Crystal & Symmetry & Theory & Net moment per formula unit [μB] \\
\hline
rhombohedral NaCu$_{2}$S$_{2}$ & #166 & r2SCAN+rVV10 & 0.00 \\